Simulation summary

Zn2HfO4 in C2/m, holes by HSE06+SOC -> (S²σ/τ)_max at T = 300 K 16 ×10¹⁰ W/(m K² s), (S²σ/τ)_max at T = 600 K 48 ×10¹⁰ W/(m K² s), (S²σ/τ)_max at T = 900 K 71 ×10¹⁰ W/(m K² s)
tetragonal NbOBr3 in P-42_1m, free holes by r²SCAN+SOC -> (S²σ/τ)_max at T = 300 K 10 ×10¹⁰ W/(m K² s), (S²σ/τ)_max at T = 600 K 13 ×10¹⁰ W/(m K² s), (S²σ/τ)_max at T = 900 K 14 ×10¹⁰ W/(m K² s)
Ga2S3 in Cm, electrons by HSE06+SOC -> (S²σ/τ)_max at T = 300 K 7.2 ×10¹⁰ W/(m K² s), (S²σ/τ)_max at T = 600 K 22 ×10¹⁰ W/(m K² s), (S²σ/τ)_max at T = 900 K 41 ×10¹⁰ W/(m K² s)
orthorhombic SnGeS2 in Pmc2_1, n-type carriers by r²SCAN+SOC (remark: The undoped crystal's own electrons and holes change the coefficient by 10 μV/K or more up to 10¹⁸ per cm³ at 900 K, and the second set's often at heavier doping and lower temperature too. Those values hang on the gap, and on giving electrons and holes the same relaxation time. r2SCAN usually makes a gap too narrow. HSE06 gives these bands a gap of 1.28 eV) -> (S²σ/τ)_max at T = 300 K 10 ×10¹⁰ W/(m K² s), (S²σ/τ)_max at T = 600 K 35 ×10¹⁰ W/(m K² s), (S²σ/τ)_max at T = 900 K 66 ×10¹⁰ W/(m K² s)
trigonal copper scandium indium oxide (Cu2ScInO4) in P-3m1, n-type carriers by r²SCAN+SOC (remark: The undoped crystal's own electrons and holes change the coefficient by 10 μV/K or more up to 10¹⁸ per cm³ at 900 K, and the second set's often at heavier doping and lower temperature too. Those values hang on the gap, and on giving electrons and holes the same relaxation time. r2SCAN usually makes a gap too narrow. HSE06 gives these bands a gap of 2.10 eV) -> (S²σ/τ)_max at T = 300 K 3.2 ×10¹⁰ W/(m K² s), (S²σ/τ)_max at T = 600 K 8.5 ×10¹⁰ W/(m K² s), (S²σ/τ)_max at T = 900 K 14 ×10¹⁰ W/(m K² s)
triclinic CdCON2H4Cl2 in P-1, free holes by r²SCAN+SOC (remark: The holes are so heavy that they may hop rather than move in bands, which the calculation assumes) -> (S²σ/τ)_max at T = 300 K 5.6 ×10¹⁰ W/(m K² s), (S²σ/τ)_max at T = 600 K 4.8 ×10¹⁰ W/(m K² s), (S²σ/τ)_max at T = 900 K 4.0 ×10¹⁰ W/(m K² s)
monoclinic ZrGe2F8 in C2/m, free holes by HSE06+SOC -> (S²σ/τ)_max at T = 300 K 18 ×10¹⁰ W/(m K² s), (S²σ/τ)_max at T = 600 K 28 ×10¹⁰ W/(m K² s), (S²σ/τ)_max at T = 900 K 30 ×10¹⁰ W/(m K² s)
kesterite-type Ag2ZnGeSe4, n-type carriers by HSE06+SOC -> (S²σ/τ)_max at T = 300 K 1.4 ×10¹⁰ W/(m K² s), (S²σ/τ)_max at T = 600 K 3.7 ×10¹⁰ W/(m K² s), (S²σ/τ)_max at T = 900 K 7.2 ×10¹⁰ W/(m K² s)
La2O2(O2) in C2/m, electrons by HSE06+SOC -> (S²σ/τ)_max at T = 300 K 8.2 ×10¹⁰ W/(m K² s), (S²σ/τ)_max at T = 600 K 26 ×10¹⁰ W/(m K² s), (S²σ/τ)_max at T = 900 K 47 ×10¹⁰ W/(m K² s)
orthorhombic zinc beryllium sulfide (ZnBeS2) in Pmc2_1, free holes by HSE06+SOC -> maximum PF/τ at 300 K with a Seebeck coefficient of at least 100 μV/K in magnitude 4.6 ×10¹⁰ W/(m K² s), maximum PF/τ at 600 K with a Seebeck coefficient of at least 100 μV/K in magnitude 21 ×10¹⁰ W/(m K² s)
orthorhombic Ag2GeTe3 in Cmc2_1, free holes by r²SCAN+SOC (remark: The undoped crystal's own electrons and holes change the coefficient by 10 μV/K or more up to 10¹⁸ per cm³ at 300 K, up to 10¹⁹ at 600 K and up to 10²⁰ at 900 K, and the second set's often at heavier doping and lower temperature too. Those values, of which some even have their sign reversed, hang on the gap, and on giving electrons and holes the same relaxation time. r2SCAN usually makes a gap too narrow. HSE06 gives these bands a gap of 0.44 eV) -> (S²σ/τ)_max at T = 300 K 4.7 ×10¹⁰ W/(m K² s), (S²σ/τ)_max at T = 600 K 14 ×10¹⁰ W/(m K² s), (S²σ/τ)_max at T = 900 K 23 ×10¹⁰ W/(m K² s)
GeSb2Se4 in R-3m, holes by r²SCAN+SOC (remark: The undoped crystal's own electrons and holes change the coefficient by 10 μV/K or more up to 10¹⁹ per cm³ at 600 K and up to 10¹⁹ at 900 K, and the second set's often at heavier doping and lower temperature too. Those values hang on the gap, and on giving electrons and holes the same relaxation time. r2SCAN usually makes a gap too narrow. HSE06 gives these bands a gap of 0.30 eV) -> maximum PF/τ at 300 K with a Seebeck coefficient of at least 100 μV/K in magnitude 17 ×10¹⁰ W/(m K² s)
rhombohedral bismuth zinc zirconium oxide (Bi2ZnZrO6) in R3, free holes by r²SCAN+SOC -> (S²σ/τ)_max at T = 300 K 36 ×10¹⁰ W/(m K² s), (S²σ/τ)_max at T = 600 K 44 ×10¹⁰ W/(m K² s), (S²σ/τ)_max at T = 900 K 42 ×10¹⁰ W/(m K² s)
orthorhombic calcium tin oxide (CaSnO3) in Imma, n-type carriers by HSE06+SOC -> (S²σ/τ)_max at T = 300 K 2.5 ×10¹⁰ W/(m K² s), (S²σ/τ)_max at T = 600 K 7.0 ×10¹⁰ W/(m K² s), (S²σ/τ)_max at T = 900 K 13 ×10¹⁰ W/(m K² s)
tetragonal indium aluminum phosphide (InAlP2) in P-4m2, free holes by r²SCAN+SOC -> maximum PF/τ at 300 K with a Seebeck coefficient of at least 100 μV/K in magnitude 9.1 ×10¹⁰ W/(m K² s)
cubic copper cobalt gallium sulfide (CuCo4GaS8) in F-43m, free holes by HSE06+SOC -> (S²σ/τ)_max at T = 300 K 14 ×10¹⁰ W/(m K² s), (S²σ/τ)_max at T = 600 K 39 ×10¹⁰ W/(m K² s), (S²σ/τ)_max at T = 900 K 60 ×10¹⁰ W/(m K² s)